First-principles data

Compound	Symmetry	System	Functional	Remark	Result
zinc indium gallium oxide (ZnInGaO4)	R3m	lanthanum atom occupying a gallium lattice site	r2SCAN with HSE06 band edges	-	zero phonon line (electron capture at charge +1) 2.58 eV; relaxation energy (electron capture at charge +1) 0.66 eV; mean phonon energy (electron capture at charge +1) 53 meV; emission peak if radiative (electron capture at charge +1) 1.92 eV; emission width at 300 K (electron capture at charge +1) 0.50 eV
Cu2MgSiSe4	Pmn21	Cr on Mg's site	r2SCAN with HSE06 band edges	further charges may be stable	zero phonon line (hole capture at charge -1) 1.37 eV; relaxation energy (hole capture at charge -1) 0.12 eV; emission peak if radiative (hole capture at charge -1) 1.24 eV; emission width at 300 K (hole capture at charge -1) 0.19 eV